Computed values

Within HSE06 + SOC, holes in Nb4 O15 Sr5 (P-3m1) is found to have a Seebeck coefficient at 900 K (doping 1e+18 per cm³) of 805 μV/K, a Seebeck coefficient at 900 K (doping 1e+19 per cm³) of 607 μV/K, a Seebeck coefficient at 900 K (doping 1e+20 per cm³) of 410 μV/K and a Seebeck coefficient at 900 K (doping 1e+21 per cm³) of 221 μV/K.
Holes in Al2 Pb1 S4 (Cccm) was studied in HSE06 + SOC, where its Seebeck coefficient at 900 K (doping 1e+18 per cm³) equals 748 μV/K, its Seebeck coefficient at 900 K (doping 1e+19 per cm³) equals 549 μV/K, its Seebeck coefficient at 900 K (doping 1e+20 per cm³) equals 352 μV/K and its Seebeck coefficient at 900 K (doping 1e+21 per cm³) equals 160 μV/K.
Within HSE06 + SOC, electrons in Ca1 F1 Sb1 Zn1 (P4/nmm) is found to have a Seebeck coefficient at 900 K (doping 1e+18 per cm³) of -354 μV/K, a Seebeck coefficient at 900 K (doping 1e+19 per cm³) of -305 μV/K and a Seebeck coefficient at 900 K (doping 1e+20 per cm³) of -128 μV/K.
Electrons in cesium fluoroborate (CsBF<sub>4</sub>) (Pnma) was studied in r2SCAN + SOC, where its Seebeck coefficient at 900 K (doping 1e+18 per cm³) equals -560 μV/K, its Seebeck coefficient at 900 K (doping 1e+19 per cm³) equals -363 μV/K and its Seebeck coefficient at 900 K (doping 1e+20 per cm³) equals -177 μV/K.
Within r2SCAN + SOC, holes in Ag1 In1 S1 Te1 (Cc) (remark: The undoped crystal's own electrons and holes change the coefficient by 10 μV/K or more up to 10¹⁹ per cm³ at 900 K, and the second set's often at heavier doping and lower temperature too. Those values, of which some even have their sign reversed, hang on the gap, and on giving electrons and holes the same relaxation time. r2SCAN usually makes a gap too narrow. HSE06 gives these bands a gap of 1.09 eV) is found to have a Seebeck coefficient at 900 K (doping 1e+18 per cm³) of -18 μV/K, a Seebeck coefficient at 900 K (doping 1e+19 per cm³) of 462 μV/K, a Seebeck coefficient at 900 K (doping 1e+20 per cm³) of 299 μV/K and a Seebeck coefficient at 900 K (doping 1e+21 per cm³) of 142 μV/K.
Holes in C<sub>10</sub>H<sub>16</sub>Li<sub>4</sub>N<sub>2</sub>O<sub>10</sub> (P-1) was studied in HSE06 + SOC (remark: The holes are so heavy that they may hop rather than move in bands, which the calculation assumes), where its Seebeck coefficient at 900 K (doping 1e+18 per cm³) equals 804 μV/K, its Seebeck coefficient at 900 K (doping 1e+19 per cm³) equals 606 μV/K, its Seebeck coefficient at 900 K (doping 1e+20 per cm³) equals 407 μV/K and its Seebeck coefficient at 900 K (doping 1e+21 per cm³) equals 206 μV/K.
Within HSE06 + SOC, electrons in Ca1 Ge1 Zn1 (P6<sub>3</sub>/mmc) is found to have a Seebeck coefficient at 900 K (doping 1e+18 per cm³) of -29 μV/K, a Seebeck coefficient at 900 K (doping 1e+19 per cm³) of -33 μV/K, a Seebeck coefficient at 900 K (doping 1e+20 per cm³) of -69 μV/K and a Seebeck coefficient at 900 K (doping 1e+21 per cm³) of -145 μV/K.
Electrons in Ca2 In1 N1 (Cmcm) was studied in r2SCAN + SOC (remark: The undoped crystal's own electrons and holes change the coefficient by 10 μV/K or more up to 10²¹ per cm³ at 300 K, up to 10²¹ at 600 K and up to 10²¹ at 900 K, and the second set's often at heavier doping and lower temperature too. Those values, of which some even have their sign reversed, hang on the overlap, and on giving electrons and holes the same relaxation time. r2SCAN can close a real gap. HSE06 gives these bands no gap), where its Seebeck coefficient at 900 K (doping 1e+18 per cm³) equals 10 μV/K, its Seebeck coefficient at 900 K (doping 1e+19 per cm³) equals 10 μV/K, its Seebeck coefficient at 900 K (doping 1e+20 per cm³) equals 10 μV/K and its Seebeck coefficient at 900 K (doping 1e+21 per cm³) equals 2 μV/K.
Within HSE06 + SOC, holes in Bi2 Cu2 O2 S1 Te1 (P4mm) is found to have a Seebeck coefficient at 900 K (doping 1e+18 per cm³) of 23 μV/K, a Seebeck coefficient at 900 K (doping 1e+19 per cm³) of 76 μV/K, a Seebeck coefficient at 900 K (doping 1e+20 per cm³) of 259 μV/K and a Seebeck coefficient at 900 K (doping 1e+21 per cm³) of 124 μV/K.
Within r2SCAN + SOC, holes in K1 Sm1 Te2 (R-3m) is found to have a Seebeck coefficient at 900 K (doping 1e+18 per cm³) of 566 μV/K, a Seebeck coefficient at 900 K (doping 1e+19 per cm³) of 373 μV/K, a Seebeck coefficient at 900 K (doping 1e+20 per cm³) of 193 μV/K and a Seebeck coefficient at 900 K (doping 1e+21 per cm³) of 76 μV/K.
Within r2SCAN + SOC, electrons in LiBa2B5O10 (P21/m) is found to have a Seebeck coefficient at 900 K (doping 1e+18 per cm³) of -639 μV/K, a Seebeck coefficient at 900 K (doping 1e+19 per cm³) of -442 μV/K, a Seebeck coefficient at 900 K (doping 1e+20 per cm³) of -252 μV/K and a Seebeck coefficient at 900 K (doping 1e+21 per cm³) of -103 μV/K.
Holes in Ba1 Ca1 O6 Zr2 (Imm2) was studied in HSE06 + SOC, where its Seebeck coefficient at 900 K (doping 1e+18 per cm³) equals 845 μV/K, its Seebeck coefficient at 900 K (doping 1e+19 per cm³) equals 647 μV/K, its Seebeck coefficient at 900 K (doping 1e+20 per cm³) equals 449 μV/K and its Seebeck coefficient at 900 K (doping 1e+21 per cm³) equals 253 μV/K.